Compound	Space group	Method	Vibrational free energy F_vib at T = 50 K [meV/atom]	Vibrational free energy F_vib at T = 100 K [meV/atom]	Vibrational free energy F_vib at T = 200 K [meV/atom]	Vibrational free energy F_vib at T = 298 K [meV/atom]	Vibrational free energy F_vib at T = 600 K [meV/atom]	Vibrational free energy F_vib at T = 1000 K [meV/atom]
VOCl	Pmmn	r2SCAN+U+rVV10	57	56	45	27	-68	-251
EuSnSbO6	P312	r2SCAN	67	65	56	39	-47	-217
AlPSe3S	P1	r2SCAN+rVV10	41	37	20	-8	-132	-356
GdCu₄Ag intermetallic	F-43m	r2SCAN	25	21	-1	-35	-181	-434
α-Sr₃(PO₄)₂	R-3m	r2SCAN	79	77	67	49	-39	-208
LaGaBi2	P6/mmm	r2SCAN+rVV10	16	7	-25	-68	-247	-545
Ba₆Mg₁₁F₃₄ (barium magnesium fluoride)	P-1	r2SCAN	51	49	38	17	-84	-276
In₇GaO₁₂ (indium gallium oxide)	C2/c	r2SCAN	62	60	51	34	-54	-228
Zr₃ZnN (zirconium zinc nitride)	Cmcm	r2SCAN	42	40	25	1	-114	-325
CoCrS₃ (cobalt chromium sulfide)	P2₁/m	r2SCAN	48	47	37	18	-81	-271
Rb2NaVF6	R-3m	r2SCAN+U	41	38	22	-4	-124	-342
Y₃O₂F₅	Pnma	r2SCAN	53	52	41	22	-74	-260
BaMnTeO₆	P312	r2SCAN+U	71	69	60	44	-41	-207
La₂(CN₂)₃	C2/m	r2SCAN	103	101	91	75	-9	-169
SnP₂S₆	R3	r2SCAN+rVV10	50	47	33	10	-100	-303
CaCN₂	R-3m	r2SCAN	102	101	93	78	0.0	-153
Ga₂(SeO₃)₃	P6₃/m	r2SCAN	71	69	60	44	-41	-208
Yb₃P₆O₆N₈	P-3	r2SCAN	97	95	86	71	-5	-156
AgBS₂	R3c	r2SCAN	57	52	33	6	-115	-331
Rb3Ag3P2	R-3m	r2SCAN+rVV10	21	13	-17	-57	-226	-510
Fe₃Co intermetallic	Cmmm	r2SCAN	43	42	31	10	-94	-291
Mn₃(PO₄)₂	P2₁/c	r2SCAN+U	83	82	73	57	-23	-183
Ta₅W₃ intermetallic	P4/mmm	r2SCAN	26	22	1	-31	-173	-421
AgTaO2F2	P21/m	r2SCAN	53	49	33	8	-106	-314